[r²SCAN+rVV10] single-layer PtSe2/Ni(111): unrelaxed work of separation = 1.66 J/m², spacing = 2.13 Å, work function of the contact = 4.98 eV, change of vacuum level on adding the sheet = 0.0604 eV
[r²SCAN+rVV10] single-layer MoTe2/Sc(0001): unrelaxed work of separation = 1.546 J/m², spacing = 2.574 Å, work function of the contact = 3.476 eV, change of vacuum level on adding the sheet = 0.744 eV
[r²SCAN+rVV10] single-layer WSSe (S side down)/IrO2(110): unrelaxed work of separation = 0.652 J/m², spacing = 2.059 Å, work function of the contact = 6.057 eV, change of vacuum level on adding the sheet = -1.473 eV
[r²SCAN+rVV10] monolayer α-In2Se3 (tetrahedral In down) on Ir(110) (remark: the sheet didn't stay whole): unrelaxed work of separation = 2.50 J/m², spacing = 2.03 Å, work function of the contact = 4.95 eV
[r²SCAN+rVV10] single-layer Sb2Te3/Fe(110) (remark: the sheet didn't stay whole): unrelaxed work of separation = 1.65 J/m², spacing = 2.28 Å, work function of the contact = 5.03 eV, change of vacuum level on adding the sheet = -0.701 eV